Hf2(CN2)N2 (space group P-3m1, No. 164), Sc substitutional on Hf; HSE06 hybrid DFT; (+1/-1) level relative to the valence band maximum: 0.54 eV; (+1/-1) level's depth below the conduction band minimum: 3.00 eV